{"compound": "orthorhombic SiO2 (silicon dioxide)", "space_group": "No. 19", "method": "Tersoff (force field)", "conventional cell volume (Z = 8) [Å³]": 367.3}
{"compound": "monoclinic CuHg(SeO3)2", "space_group": "No. 14", "method": "optB88-vdW", "unit cell volume [Å³]": 596.8, "number of formula units Z": 4}
{"compound": "La11ScGa20O48", "space_group": "F222", "method": "hybrid DFT (HSE06)", "conventional cell volume [Å³]": 4000, "number of formula units Z": 4}
{"compound": "tetragonal Pb4C3Ge", "space_group": "No. 115", "method": "PBE+D3(BJ)", "unit cell volume [Å³]": 174.1, "number of formula units Z": 1, "volume per atom [Å³]": 21.76}
{"compound": "tetragonal KNaBa2Mg2Ga2Se8", "space_group": "No. 81", "method": "DFT (r2SCAN)", "volume of the conventional unit cell (16 atoms) [Å³]": 453.6}
{"compound": "tetragonal NaAuO", "space_group": "No. 139", "method": "DFT (r2SCAN)", "unit cell volume (24 atoms) [Å³]": 404.4}
{"compound": "FeCr2O4", "space_group": "Fd-3m", "method": "rVV10", "unit cell volume [Å³]": 595.8, "number of atoms in the cell": 56}
{"compound": "Cd2SPo", "space_group": "I-42d", "method": "DFT (r2SCAN)", "volume of the unit cell [Å³]": 499.9, "number of formula units Z": 4}
{"compound": "orthorhombic TaNbCo", "space_group": "No. 69", "method": "DFT (r2SCAN)", "cell volume V (Z = 8) [Å³]": 368.5}
{"compound": "cubic V (vanadium)", "space_group": "No. 229", "method": "optB88-vdW", "volume of the conventional unit cell (2 atoms) [Å³]": 26.56, "volume per atom [Å³]": 13.28}
{"compound": "rhombohedral MnNi3", "space_group": "No. 166", "method": "hybrid DFT (HSE06)", "cell volume V (hexagonal axes, Z = 3) [Å³]": 138.9}
{"compound": "monoclinic Hf2Al2C3", "space_group": "No. 12", "method": "DFT-PBEsol", "volume of the conventional unit cell [Å³]": 175.5, "number of formula units Z": 2}